According to r2SCAN+rVV10, a neutral Te-site vacancy (V<sub>Te</sub>) in BiAlCdTe in R3m, no. 160 (under tellurium-rich conditions) has a ΔM<sub>tot</sub> of 0.0 Bohr magnetons.